formula; symmetry; method; remark; result
ScBe4Al; F-43m; DFT (r2SCAN); -; net moment 0.00 μB/formula unit
ZrTiVSe₆; Cm, #8; HSE06+D3(BJ); another spin order may be lower; magnetic moment 1.53 μB per formula unit
NaTaTeO₆; P312, #149; hybrid DFT (HSE06); -; total spin moment 0.00 μB/formula unit
NpI₃; P6₃/m, #176; HISS; not the ground state; total magnetic moment 4.0 μB/formula unit
VRuCoAl; P4mm, #99; AM05; another spin order may be lower; magnetic moment per formula unit 0.93 μB
Cs₂MoF₆; P3̄m1, #164; DFT-PBE; -; total magnetization per formula unit 2.00 Bohr magnetons
Zn₂V₂SiO₇; P4̄2₁m, #113; DFT (r2SCAN); -; total spin moment per formula unit 0.00 μB
Ir₃O₅; Pmn2₁, #31; DFT (r2SCAN); the magnetic order is undecided; magnetic moment per formula unit 0.00 μB
KEuF₄; Pnma, #62; DFT (r2SCAN); -; net moment per formula unit 6.0 μB
NaSc₃S₄; R3̄m, #166; r2SCAN+rVV10; -; total magnetization per formula unit 0.00 Bohr magnetons
PbMnO₃; Pnnm, #58; DFT (r2SCAN); -; magnetic moment 0.00 μB/formula unit
Fe₂CoPd; P4/mmm, #123; optB88-vdW; another spin order may be lower; magnetic moment per formula unit 7.49 μB